First-principles data

[r²SCAN+rVV10] Cs₂IrBr₂F₄ [I4/mmm, no. 139]: μ_0M_s = 0.055 T